r2SCAN meta-GGA run on pyrochlore Lu2Ge2O7 (Fd-3m) finished: distance to the next valence band = 0.00 eV
r2SCAN meta-GGA run on Tm3NdLi4Se8 (R-3m, rhombohedral) finished: distance to the next valence band = 0.01 eV
r2SCAN meta-GGA run on LiZnAcF6 (P312) finished: distance to the next valence band = 0.00 eV
r²SCAN+rVV10 run on NbKCs2Po4 (I-42m, tetragonal) finished: distance to the next valence band = 0.00 eV